Computed values

Q: What does HSE06 hybrid DFT give for ErTmAg2S4 in P2/m (remark: 4f levels left out)?
A: The computed band gap is 3.0 eV.